Within DFT (r2SCAN), antiperovskite Pr₃AlC is found to have a mean net atomic charge of Pr from Bader analysis of 1.31 e, a mean net atomic charge of Al from Bader analysis of -1.93 e and a mean net atomic charge of C from Bader analysis of -2.01 e.
Within r²SCAN+rVV10, Tl₂CeUS₄ [P2/m] is found to have a mean net atomic charge of Tl from Bader analysis of 0.59 e, a mean net atomic charge of Ce from Bader analysis of 1.83 e, a mean net atomic charge of U from Bader analysis of 1.95 e and a mean net atomic charge of S from Bader analysis of -1.24 e.
Mg₃Ni₂In₇ [Cmmm] was studied in DFT (r2SCAN), where its mean net atomic charge of Mg from Bader analysis equals 1.47 e, its mean net atomic charge of Ni from Bader analysis equals -0.88 e and its mean net atomic charge of In from Bader analysis equals -0.38 e.
Within DFT (r2SCAN), Ca₄CuP₃ [P6₃/mmc] is found to have a mean net atomic charge of Ca from Bader analysis of 1.40 e, a mean net atomic charge of Cu from Bader analysis of -0.01 e and a mean net atomic charge of P from Bader analysis of -1.87 e.
Na₂Mg₂RuH₈ [Pbam] was studied in DFT (r2SCAN), where its mean net atomic charge of Na from Bader analysis equals 0.85 e, its mean net atomic charge of Mg from Bader analysis equals 1.67 e, its mean net atomic charge of Ru from Bader analysis equals -0.19 e and its mean net atomic charge of H from Bader analysis equals -0.61 e.
Within r²SCAN+rVV10, TeSe [Fddd] is found to have a mean net atomic charge of Te from Bader analysis of 0.33 e and a mean net atomic charge of Se from Bader analysis of -0.33 e.
Within r²SCAN+rVV10, Ba₆Ge₂I₃Cl [C2/m] is found to have a mean net atomic charge of Ba from Bader analysis of 1.28 e, a mean net atomic charge of Ge from Bader analysis of -2.09 e, a mean net atomic charge of I from Bader analysis of -0.86 e and a mean net atomic charge of Cl from Bader analysis of -0.90 e.
YAg2Zn2 [I4/mmm] was studied in DFT (r2SCAN), where its mean net atomic charge of Y from Bader analysis equals 1.71 e, its mean net atomic charge of Ag from Bader analysis equals -0.49 e and its mean net atomic charge of Zn from Bader analysis equals -0.36 e.